Crystal & Symmetry & Theory & Conventional cell volume [Å³] & Number of atoms in the cell \\
\hline
CsH$_{3}$Cu$_{2}$S$_{2}$O$_{10}$ & C2/m, no. 12 & SevenNet-0 (machine-learned potential) & 490.2 & 36 \\